Within r2SCAN+DMFT at 600 K with J = 0.2 eV and a fixed double counting, paramagnetic, with an assumed rate for phonons, Fe5Sb4Ta4 (P-43m) (j: 0.2, double counting: fixed, bands: r2scan, kelvin: 600) (remark: with mostly assumed scattering) is found to have a paramagnet's resistivity at 600 K by DMFT of 3868 μΩ cm and a paramagnet's Seebeck coefficient at 600 K by DMFT of -118 μV/K.